Tl2FeIF4 [#123], element: Fe by r2SCAN+U+V -> average linear-response Hubbard U (r2SCAN) 4.82 eV, r2SCAN linear-response inter-site V averaged over the ligands 1.07 eV